crystal	space group	theory	remark	electron effective mass m* [m_0]
monoclinic C10H11ClO3	Cc, monoclinic	r2SCAN+rVV10	-	10.00
rhombohedral CH6F6N3As	R-3m, rhombohedral	rVV10	-	1.16
tetragonal BSi2As	I-42d, tetragonal	HLE17	doubtful	0.35
Al2VAsO8	F-43m	TASK	-	4.51
monoclinic LiAc(CN2)2	P21/m, monoclinic	r2SCAN	-	1.30
GeSbS	Pnna	r2SCAN+rVV10	-	0.45
Li3AgH4S4	P2	LMBJ	-	0.64
monoclinic MgCdS2	C2/m, monoclinic	r2SCAN	-	0.32